{"compound": "In2Ga2AlP5", "space_group": "#119", "method": "GGA-PBEsol", "elastic constant C13 [GPa]": 58.61, "elastic constant C33 [GPa]": 115.1, "elastic constant C44 [GPa]": 52.98, "Poisson's ratio (Hill average)": 0.273, "Vickers hardness (empirical estimate) [GPa]": 6.241, "longitudinal speed of sound in a polycrystal [km/s]": 5.664}
{"compound": "AuCuCoSn", "space_group": "#156", "method": "GGA-PBEsol", "elastic constant C13 [GPa]": 90.89, "elastic constant C33 [GPa]": 184.8, "elastic constant C44 [GPa]": 36.94, "Drude plasma energy (mean over directions) [eV]": 3.948, "Drude plasma energy (in the basal plane) [eV]": 4.143, "Drude plasma energy (along c) [eV]": 3.526}
{"compound": "ScCuAg2", "space_group": "#99", "method": "GGA-PBEsol", "elastic constant C13 [GPa]": 95.83, "elastic constant C33 [GPa]": 138.4, "elastic constant C44 [GPa]": 56.21, "Drude plasma energy (mean over directions) [eV]": 5.056, "Drude plasma energy (in the basal plane) [eV]": 4.666, "Drude plasma energy (along c) [eV]": 5.759}
{"compound": "Rb2KCu3Bi2", "space_group": "#166", "method": "GGA-PBEsol", "elastic constant C13 [GPa]": 11.17, "elastic constant C33 [GPa]": 37.80, "elastic constant C44 [GPa]": 9.59, "median energy of the optical transitions [eV]": 2.624, "Poisson's ratio (Hill average)": 0.331, "longitudinal speed of sound in a polycrystal [km/s]": 2.255}
{"compound": "CsNaCdSnS4", "space_group": "#82", "method": "GGA-PBEsol", "elastic constant C13 [GPa]": 19.17, "elastic constant C33 [GPa]": 26.10, "elastic constant C44 [GPa]": 10.28, "Poisson's ratio (Hill average)": 0.316, "longitudinal speed of sound in a polycrystal [km/s]": 3.363, "transverse speed of sound in a polycrystal [km/s]": 1.745}